DFT results

W<sub>3</sub>Te<sub>2</sub>Se<sub>2</sub>S<sub>2</sub> in P3m1, trigonal by r2SCAN+rVV10 => DOS at E<sub>F</sub> with SOC 0.04 per eV per atom
Ti2TaSn in Cmcm by DFT-r2SCAN => DOS at E<sub>F</sub> with SOC 0.87 per eV per atom
RhRa<sub>4</sub>I<sub>4</sub> in C2/m, monoclinic by r2SCAN+rVV10 => DOS at E<sub>F</sub> with SOC 0.27 per eV per atom
TiHf<sub>3</sub>C<sub>2</sub>As<sub>2</sub> in P3m1, trigonal by DFT-r2SCAN => DOS at E<sub>F</sub> with SOC 0.53 per eV per atom